Q: What does rVV10 give for NaTaOCl₄ [C2]?
A: The cell volume V is 315.7 Å³ and the number of atoms in the cell is 14.